DFT results

Cu₂BaGe₂ (P4/nmm) | r2SCAN meta-GGA | energy above hull: 78 meV/atom | cohesive energy: 3.82 eV/atom | states at Fermi level: 0.49 per eV per atom | unenhanced Sommerfeld coefficient: 5.75 mJ/(mol K²) | density: 6.79 g/cm³
Sc2Ti2CSb2 (I4/mmm) | r2SCAN meta-GGA | energy above hull: 52 meV/atom | cohesive energy: 5.23 eV/atom | states at Fermi level: 0.55 per eV per atom | unenhanced Sommerfeld coefficient: 9.10 mJ/(mol K²) | density: 5.58 g/cm³ | formation energy with spin-orbit coupling: -0.925 eV/atom
ordered Sr₀.₅Ca₁.₅Pd (C2/m) | r2SCAN+rVV10 | energy above hull: 41 meV/atom | cohesive energy: 3.37 eV/atom | states at Fermi level: 0.48 per eV per atom | unenhanced Sommerfeld coefficient: 3.36 mJ/(mol K²) | density: 3.68 g/cm³
Al₄ZnPd₃Ca₂ (P-4m2) | r2SCAN meta-GGA | energy above hull: 75 meV/atom | cohesive energy: 3.90 eV/atom | states at Fermi level: 0.48 per eV per atom | unenhanced Sommerfeld coefficient: 11.3 mJ/(mol K²) | density: 5.00 g/cm³
HfZr2Pd5 (Pbam) | r2SCAN meta-GGA | energy above hull: 76 meV/atom | cohesive energy: 5.49 eV/atom | states at Fermi level: 0.62 per eV per atom | unenhanced Sommerfeld coefficient: 11.60 mJ/(mol K²) | density: 10.62 g/cm³ | formation energy with spin-orbit coupling: -0.707 eV/atom
ThAsTe (P4/nmm) | r2SCAN+rVV10 | energy above hull: 12 meV/atom | cohesive energy: 5.34 eV/atom | states at Fermi level: 0.21 per eV per atom | unenhanced Sommerfeld coefficient: 1.50 mJ/(mol K²) | density: 8.80 g/cm³ | formation energy with spin-orbit coupling: -1.367 eV/atom
InTiRh₂ (P4/mmm) | r2SCAN meta-GGA | energy above hull: 39 meV/atom | cohesive energy: 5.23 eV/atom | states at Fermi level: 0.58 per eV per atom | unenhanced Sommerfeld coefficient: 5.44 mJ/(mol K²) | density: 9.74 g/cm³
In₂PtCo₂Sc₅ (P4/mbm) | r2SCAN meta-GGA | energy above hull: 114 meV/atom | cohesive energy: 4.54 eV/atom | states at Fermi level: 0.51 per eV per atom | unenhanced Sommerfeld coefficient: 12.0 mJ/(mol K²) | density: 6.67 g/cm³ | formation energy with spin-orbit coupling: -0.529 eV/atom